Simulation summary

AgBa₄F₁₀ in R3̄m, No. 166; r²SCAN (remark: has imaginary modes; may be too low, without LO-TO splitting); maximum phonon frequency 458 1/cm
SmAlGe in I41md; r2SCAN+SOC (remark: The undoped crystal's own electrons and holes change the coefficient by 10 μV/K or more up to 10²⁰ per cm³ at 300 K, up to 10²⁰ at 600 K and up to 10²¹ at 900 K, and the second set's often at heavier doping and lower temperature too. Those values, of which some even have their sign reversed, hang on the overlap, and on giving electrons and holes the same relaxation time. r2SCAN can close a real gap. In the DFT code and without spin-orbit coupling, HSE06 gives these bands no gap); number density of carriers of each sign without doping at 300 K 4.5e+19 cm⁻³; number density of carriers of each sign without doping at 600 K 1e+20 cm⁻³; number density of carriers of each sign without doping at 900 K 2e+20 cm⁻³